{"compound": "V2RuPt", "space_group": "Cmmm", "method": "SevenNet-0 (machine-learned potential)", "bulk modulus [GPa]": 253}
{"compound": "A-lanthanum sesquioxide", "system": "pair made of N on the O site and Sr on the La site", "method": "DFT (r2SCAN)", "binding energy (positive if they attract) (N_O(0) + Sr_La(-1) → N_O–Sr_La(-1)) [eV]": -0.01, "binding energy (positive if they attract) (N_O(-1) + Sr_La(-1) → N_O–Sr_La(-2)) [eV]": -0.24}
{"compound": "HfZrCN", "space_group": "P4/mmm", "method": "DFT (r2SCAN)", "bulk modulus [GPa]": 260}
{"compound": "Mn3Co5", "space_group": "Cmmm", "method": "DFT (r2SCAN)", "interband ε2 (0.5 eV)": 30, "interband ε2 (0.75 eV)": 41, "interband ε2 (1 eV)": 42, "interband ε2 (1.25 eV)": 36, "interband ε2 (1.5 eV)": 36, "interband ε2 (2 eV)": 20}
{"compound": "hcp elemental cadmium", "method": "OFR2, Reuss's bound, as under hydrostatic pressure", "bulk modulus [GPa]": 44, "measured": "bulk modulus = 46.7 GPa (298 K, isothermal)"}
{"compound": "Zn2PuBr8", "space_group": "C2/m", "method": "r²SCAN+rVV10", "hole mass (along b) [m_e]": 0.85, "hole mass (at 14° from the normal to the bc plane) [m_e]": 3.3, "hole mass (at 14° from c) [m_e]": 19}
{"compound": "La4MgZn2Ga", "space_group": "R-3m", "method": "DFT (r2SCAN)", "elastic constant (C11) [GPa]": 80.5, "elastic constant (C12) [GPa]": 32.8, "elastic constant (C13) [GPa]": 23.5, "elastic constant (C33) [GPa]": 83.3, "elastic constant (C44) [GPa]": 17.9, "elastic constant (C14) [GPa]": -6.5}
{"compound": "CsIn3F6", "space_group": "Fm-3m", "method": "r²SCAN+rVV10", "density [g/cm³]": 5.37, "energy above competing phases [meV/atom]": 234, "cohesive energy [eV/atom]": 3.75, "states at Fermi level [per eV per atom]": 0.07}
{"compound": "AgInSe2(110) (I-42d)/LaYO3(001) (Pnma), coincidence cell 2", "method": "r²SCAN+rVV10", "work of separation [J/m²]": 1.08, "shortest distance across [Å]": 2.09, "interface dipole [eV]": 0.949}
{"compound": "K2AgRhH6", "space_group": "P-3m1", "method": "G0W0+BSE", "refractive index at 589 nm with excitons": 1.964}
{"compound": "Fr2CrCl5·4H2O", "space_group": "C2/c", "method": "r²SCAN+U", "formation energy [eV per atom]": -1.4}
{"compound": "Y2AgCuO4", "space_group": "P-6m2", "method": "DFT (r2SCAN)", "largest Pockels coefficient [pm/V]": 0.45, "largest n3r [pm/V]": 4.69, "largest n3r over the permittivity along the field [pm/V]": 0.42}
{"compound": "In7P4Sb3", "space_group": "R3m", "method": "DFT (r2SCAN)", "density [g/cm³]": 5.175, "mean distance to the nearest neighbour [Å]": 2.627, "lattice constant a [Å]": 4.369, "lattice constant c [Å]": 75.28, "mean distance from the In site to its 4 nearest neighbours [Å]": 2.684}
{"compound": "CsIrF6", "space_group": "R-3", "method": "DFT (r2SCAN)", "sizes of spin moments (with spin-orbit coupling, Ir) [μB]": 0.78}
{"compound": "BaCaSbF7", "space_group": "P21/c", "method": "DFT (r2SCAN)", "energy above hull [meV/atom]": 77, "cohesive energy [eV/atom]": 4.77, "density [g/cm³]": 4.44, "formation energy with spin-orbit coupling [eV/atom]": -3.484}
{"compound": "Rb2NaVOF5", "space_group": "I4mm", "method": "r²SCAN+U", "formation energy [eV per atom]": -3.1}
{"compound": "Sc8PtZn2", "space_group": "C2/m", "method": "DFT (r2SCAN)", "remark": "metallic, and in good metals electrons carry most of the heat", "bulk over shear modulus": 2.83, "longitudinal sound speed [km/s]": 4.68, "transverse sound speed [km/s]": 2.30, "mean sound speed [km/s]": 2.58, "Debye temperature [K]": 278, "minimum lattice thermal conductivity [W/(m K)]": 0.67}
{"compound": "CsKBa2Sb2", "space_group": "P-3m1", "system": "superlattice, 1/1 stacking", "method": "vdW-DF-C09", "formation energy [eV per atom]": -1.0}
{"compound": "Pr2H2I3Br", "space_group": "P3m1", "method": "r²SCAN+rVV10", "remark": "4f levels left out", "energy above hull [meV/atom]": 3, "density [g/cm³]": 5.54, "formation energy with spin-orbit coupling [eV/atom]": -1.506}
{"compound": "Pt4Mg3Al", "space_group": "I4/mmm", "method": "DFT-PBEsol", "volume [Å³ per atom]": 15}
{"compound": "Sr2AuSn6", "space_group": "Amm2", "method": "DFT (r2SCAN)", "unscreened plasma energy of free electrons [eV]": 4.45, "least unscreened plasma energy over polarisations [eV]": 1.57, "lowest plasmon [eV]": 12.42, "plasmonic quality −ε1/ε2 at 633 nm": 0.20, "sunlight absorbed by an opaque piece [%]": 36, "daylight through a 10 nm film [%]": 26}
{"compound": "ordered Sr0.2Ca0.8Te", "space_group": "I4/mmm", "method": "HSE06+SOC", "undoped conductivity over relaxation time (a, 900 K) [×10¹⁸ per Ω m s]": 2.9e-05, "undoped conductivity over relaxation time (c, 900 K) [×10¹⁸ per Ω m s]": 2.3e-05}
{"compound": "K2TlPO4", "space_group": "Imm2", "system": "under biaxial strain of -0.75% in the (001) plane", "method": "MACE-MPA-0 (machine-learned potential)", "energy relative to the unstrained cell [meV/atom]": 0.463, "mean in-plane stress, positive in tension [GPa]": -0.551}
{"compound": "CuZnRhO4", "space_group": "Imma", "system": "Au on the Zn site, sublattice concentration 1/4", "method": "optPBE-vdW", "density of states within about 0.4 eV of the Fermi level [states/eV per atom]": 0.652}
{"compound": "ZrCd6", "space_group": "Fm-3m", "method": "DFT (LDA)", "density of states within about 0.4 eV of the Fermi level [states/eV per atom]": 0.858}
{"compound": "SrCaGe(001) (Pnma)/Dy2O2Te(102) (I4/mmm) junction", "method": "r²SCAN+rVV10 with HSE06 band edges", "remark": "4f levels left out", "valence offset (film less substrate) [eV]": 1.52, "conduction offset (film less substrate) [eV]": 0.712}
{"compound": "Ag3GeP7", "space_group": "P21/m", "system": "at 600 K", "method": "DFT (r2SCAN)", "lattice thermal conductivity [W/(m K)]": 1.2, "isotopically pure lattice thermal conductivity [W/(m K)]": 1.2, "lattice thermal conductivity in 100 nm grains [W/(m K)]": 0.90, "lattice thermal diffusivity [mm²/s]": 0.56, "isochoric heat capacity [MJ/(m³ K)]": 2.08, "heat capacity weighted anharmonic linewidth percent of frequency": 4.8}
{"compound": "Zr2Co2In", "space_group": "P4/mbm", "method": "DFT (r2SCAN)", "rms displacement along one axis at 298 K (Zr) [Å]": 0.073, "rms displacement along one axis at 298 K (Co) [Å]": 0.078, "rms displacement along one axis at 298 K (In) [Å]": 0.078}
{"compound": "AgAuSn4", "space_group": "P2/m", "method": "DFT (r2SCAN)", "formation energy [eV per atom]": 0.0}
{"compound": "rutile GeO2", "space_group": "P42/mnm", "system": "Al on Ge's site next to F on O's site", "method": "hybrid DFT (HSE06)", "remark": "shallow levels aren't counted", "only stable charge [e]": 0}
{"compound": "CuGePSe", "space_group": "R3m", "method": "DFT (r2SCAN)", "lattice constant a [Å]": 3.845, "lattice constant c [Å]": 19.05, "density [g/cm³]": 5.026, "mean distance to the nearest neighbour [Å]": 2.279, "shortest distance from Ge to its first shell of neighbours [Å]": 2.359, "longest distance from Ge to its first shell of neighbours [Å]": 2.418}
{"compound": "Cmcm ZrSi2(010) on Pmc21 AlGaN2(100) [wurtzite (11-20)]", "method": "r²SCAN+rVV10", "remark": "this method failed a lab check: work of separation", "work of separation [J/m²]": 3.16}